Computed values

- CaF2-type cobalt disilicide: DFT (PBE) volume of the conventional unit cell 153.9 Å³, number of atoms in the cell 12
- SnSi₅N₈ in Pm: r2SCAN+SOC unit-cell volume 158.2 Å³, number of formula units Z 1
- CsFeTe₂ in C2/c: DFT (PBE) cell volume V 634.9 Å³, number of formula units Z 4
- SrCu₂SiAs in I4mm: optB88-vdW unit cell volume (Z = 2) 186.2 Å³
- SrCd₂Sb₂ in C2/m: MACE-MPA-0 (machine-learned potential) unit cell volume (10 atoms) 313.9 Å³
- ScRu₂Ge in P4/mmm: DFT (r2SCAN) volume of the unit cell 58.32 Å³, number of atoms in the cell 4
- Si2Te3Se in I-4: DFT (r2SCAN) unit cell volume 3141 Å³, number of atoms in the cell 48
- Ti2MoPd in Fm-3m: PET-OMat-S (machine-learned potential) unit cell volume 249.7 Å³, number of atoms in the cell 16, volume per atom 15.61 Å³